Calculated properties

Calculations on PtPdSb4 (P4/mmm) with r2SCAN yield a conventional cell volume (6 atoms) of 143.5 Å³.

Calculations on Hf2Se (P63/mmc) with HSE06 yield a conventional cell volume (Z = 2) of 125.2 Å³ and a volume per atom of 20.87 Å³.

With rev-vdW-DF2, we obtain for HfMoTe₄ (Pmn2₁) a conventional cell volume (Z = 2) of 331.1 Å³.

Calculations on Th3Ni3Bi4 (R3m) with r2SCAN yield a conventional cell volume (hexagonal axes) of 843.3 Å³ and a number of atoms in the cell of 30.

Calculations on TlInAs₂P₄Se₁₂ (P1) with PBEsol yield a conventional cell volume of 507.4 Å³, a number of formula units Z of 1 and a volume per atom of 25.37 Å³.

Calculations on BeH2F2 (P43212) with PBE yield a conventional cell volume of 191.4 Å³, a number of formula units Z of 4 and a volume per atom of 9.570 Å³.

Calculations on MgCdZnS₃ (Imm2) with optPBE-vdW yield a conventional cell volume (12 atoms) of 278.6 Å³.

Calculations on ScPd₂Au₈ (C2/m) with r2SCAN yield a conventional cell volume (22 atoms) of 376.9 Å³.